Crystal  Symmetry  Theory  Result
Ba2 Cr2 Cs1 F11  I4/mmm, tetragonal  r²SCAN+U  quadrupole coupling size (Ba) 8.06 MHz; highest NQR line (Ba) 4.03 MHz; field gradient Vzz (Cr) 1.09 ×10²¹ V/m²; field gradient's asymmetry (Cr) 0.00; quadrupole coupling size (Cr) 3.95 MHz; highest NQR line (Cr) 1.98 MHz
Ir1 K3 Na1 O6  R-3c, rhombohedral  DFT (r2SCAN)  quadrupole coupling size (Na) 4.12 MHz; highest NQR line (Na) 2.06 MHz; field gradient Vzz (O) -5.39 ×10²¹ V/m²; field gradient's asymmetry (O) 0.92; quadrupole coupling size (O) 3.34 MHz; highest NQR line (O) 0.894 MHz
Sc2PtCu2AuAl2  P-4m2  DFT (r2SCAN)  quadrupole coupling size (Al) 1.16 MHz; highest NQR line (Al) 0.325 MHz
Al2 Co1 Sc1  Cmcm, orthorhombic  DFT (r2SCAN)  quadrupole coupling size (Co) 15.0 MHz; highest NQR line (Co) 3.03 MHz; field gradient Vzz (Al) 2.06 ×10²¹ V/m²; field gradient's asymmetry (Al) 0.18; quadrupole coupling size (Al) 7.31 MHz; highest NQR line (Al) 2.18 MHz
Ba1 Mg1 O8 Ru2  P-3, trigonal  DFT (r2SCAN)  quadrupole coupling size (Mg) 2.40 MHz; highest NQR line (Mg) 0.721 MHz; field gradient Vzz (Ru) 3.45 ×10²¹ V/m²; field gradient's asymmetry (Ru) 0.00; quadrupole coupling size (Ru) 38.4 MHz; highest NQR line (Ru) 11.5 MHz
Ga1 La1 Sb2  P6/mmm, hexagonal  r²SCAN+rVV10  quadrupole coupling size (Ga) 44.5 MHz; highest NQR line (Ga) 23.6 MHz
B1 Ga3 Ge3 H4 Na4 O12  P-43n, cubic  DFT (r2SCAN)  quadrupole coupling size (Ga) 1.95 MHz; highest NQR line (Ga) 0.974 MHz; field gradient Vzz (Ge) 0.36 ×10²¹ V/m²; field gradient's asymmetry (Ge) 0.00; quadrupole coupling size (Ge) 1.71 MHz; highest NQR line (Ge) 0.286 MHz
rhombohedral LaCuO3  -  DFT (r2SCAN)  quadrupole coupling size (Cu) 0.983 MHz; highest NQR line (Cu) 0.492 MHz; field gradient Vzz (O) 12.0 ×10²¹ V/m²; field gradient's asymmetry (O) 0.02; quadrupole coupling size (O) 7.46 MHz; highest NQR line (O) 2.24 MHz
Cl12 Cs4 Mn1 Sb1  P4/mmm, tetragonal  r²SCAN+U+rVV10  quadrupole coupling size (Mn) 54.6 MHz; highest NQR line (Mn) 16.4 MHz; field gradient Vzz (Sb) -3.31 ×10²¹ V/m²; field gradient's asymmetry (Sb) 0.00; quadrupole coupling size (Sb) 43.4 MHz; highest NQR line (Sb) 13.0 MHz
C20H15BrO3S  P2_1, monoclinic  r²SCAN+rVV10  quadrupole coupling size (Br) 572 MHz; highest NQR line (Br) 287 MHz
Cs2 O12 Sc1 Te3  R-3m, rhombohedral  DFT (r2SCAN)  quadrupole coupling size (Sc) 8.03 MHz; highest NQR line (Sc) 1.72 MHz; field gradient Vzz (Te) -23.3 ×10²¹ V/m²; field gradient's asymmetry (Te) 0.22
Ga1 Mg1 Ni1 Ru1  Pmmm, orthorhombic  DFT (r2SCAN)  quadrupole coupling size (Ni) 5.61 MHz; highest NQR line (Ni) 3.13 MHz; field gradient Vzz (Ru) 2.49 ×10²¹ V/m²; field gradient's asymmetry (Ru) 0.41; quadrupole coupling size (Ru) 27.7 MHz; highest NQR line (Ru) 8.06 MHz
Co3 Ni1 Zr2  R-3m, rhombohedral  DFT (r2SCAN)  quadrupole coupling size (Co) 19.0 MHz; highest NQR line (Co) 3.82 MHz; field gradient Vzz (Ni) -4.05 ×10²¹ V/m²; field gradient's asymmetry (Ni) 0.00; quadrupole coupling size (Ni) 15.9 MHz; highest NQR line (Ni) 7.94 MHz
Bi1 Ga2 Ge1  I-42d, tetragonal  r²SCAN+rVV10  quadrupole coupling size (Ge) 6.31 MHz; highest NQR line (Ge) 1.05 MHz; field gradient Vzz (Bi) 3.85 ×10²¹ V/m²; field gradient's asymmetry (Bi) 0.00; quadrupole coupling size (Bi) 39.3 MHz; highest NQR line (Bi) 6.54 MHz
Ni1 Ti2 Zn1  Pmma, orthorhombic  DFT (r2SCAN)  quadrupole coupling size (Ni) 5.36 MHz; highest NQR line (Ni) 2.69 MHz; field gradient Vzz (Zn) -1.14 ×10²¹ V/m²; field gradient's asymmetry (Zn) 0.26; quadrupole coupling size (Zn) 3.35 MHz; highest NQR line (Zn) 0.992 MHz
Ga1 Mo1 Zr1  Imma, orthorhombic  DFT (r2SCAN)  quadrupole coupling size (Mo) 1.92 MHz; highest NQR line (Mo) 0.572 MHz; field gradient Vzz (Ga) 11.1 ×10²¹ V/m²; field gradient's asymmetry (Ga) 0.59; quadrupole coupling size (Ga) 45.9 MHz; highest NQR line (Ga) 24.2 MHz
Fe1 Ga2 Rh4 Zn1  P4/mmm, tetragonal  DFT (r2SCAN)  quadrupole coupling size (Zn) 0.290 MHz; highest NQR line (Zn) 0.087 MHz
Ga1 Ir1 Ru1 Ta1  I-4m2, tetragonal  DFT (r2SCAN)  quadrupole coupling size (Ru) 44.8 MHz; highest NQR line (Ru) 13.4 MHz; field gradient Vzz (Ga) 1.28 ×10²¹ V/m²; field gradient's asymmetry (Ga) 0.00; quadrupole coupling size (Ga) 5.31 MHz; highest NQR line (Ga) 2.66 MHz
ordered Sr0.5Ca0.5Br2  P2/m, monoclinic  r²SCAN+rVV10  quadrupole coupling size (Ca) 1.14 MHz; highest NQR line (Ca) 0.243 MHz
C5H8N2S  Cmcm, orthorhombic  r²SCAN+rVV10  quadrupole coupling size (S) 36.7 MHz; highest NQR line (S) 18.9 MHz
As1 Cl12 In1 Rb4  P4/mmm, tetragonal  r²SCAN+rVV10  quadrupole coupling size (In) 49.4 MHz; highest NQR line (In) 8.23 MHz; field gradient Vzz (As) -1.20 ×10²¹ V/m²; field gradient's asymmetry (As) 0.00; quadrupole coupling size (As) 9.02 MHz; highest NQR line (As) 4.51 MHz
O3-NaCrO2  R-3m, rhombohedral  r²SCAN+U  quadrupole coupling size (Cr) 2.91 MHz; highest NQR line (Cr) 1.48 MHz; field gradient Vzz (O) -1.56 ×10²¹ V/m²; field gradient's asymmetry (O) 0.09; quadrupole coupling size (O) 0.963 MHz; highest NQR line (O) 0.288 MHz
ordered GaSb0.5As0.5  I-42d, tetragonal  r²SCAN+rVV10  quadrupole coupling size (Sb) 10.5 MHz; highest NQR line (Sb) 3.15 MHz; field gradient Vzz (As) 0.97 ×10²¹ V/m²; field gradient's asymmetry (As) 0.00; quadrupole coupling size (As) 7.30 MHz; highest NQR line (As) 3.65 MHz
Au2 Ba1 La1  P4/mmm, tetragonal  DFT (r2SCAN)  quadrupole coupling size (La) 29.7 MHz; highest NQR line (La) 6.36 MHz
Co1 Cs5 O2 Te1  P4/mmm, tetragonal  r²SCAN+rVV10  quadrupole coupling size (O) 0.528 MHz; highest NQR line (O) 0.158 MHz; field gradient Vzz (Te) -0.92 ×10²¹ V/m²; field gradient's asymmetry (Te) 0.00
Ni1 Sn3 Sr1  Cmmm, orthorhombic  DFT (r2SCAN)  quadrupole coupling size (Ni) 14.7 MHz; highest NQR line (Ni) 7.44 MHz
Ni1 O2 Rb3  P4_2/mnm, tetragonal  r²SCAN+rVV10  quadrupole coupling size (O) 2.63 MHz; highest NQR line (O) 0.775 MHz
La1 Mg4 Pt2  P4_2/mnm, tetragonal  DFT (r2SCAN)  quadrupole coupling size (Mg) 8.69 MHz; highest NQR line (Mg) 2.51 MHz
Ba1 Cl8 Sn1 Zn2  P-3, trigonal  r²SCAN+rVV10  quadrupole coupling size (Zn) 0.385 MHz; highest NQR line (Zn) 0.115 MHz; field gradient Vzz (Sn) -4.98 ×10²¹ V/m²; field gradient's asymmetry (Sn) 0.00
As2 Br2 Cs5  Cmce, orthorhombic  r²SCAN+rVV10  quadrupole coupling size (Br) 13.4 MHz; highest NQR line (Br) 6.72 MHz
O3 Ti1 Zn1  P-1, triclinic  DFT (r2SCAN)  quadrupole coupling size (Ti) 18.2 MHz; highest NQR line (Ti) 3.68 MHz
SrAu11Ga  C2/m  DFT (r2SCAN)  quadrupole coupling size (Ga) 41.7 MHz; highest NQR line (Ga) 21.0 MHz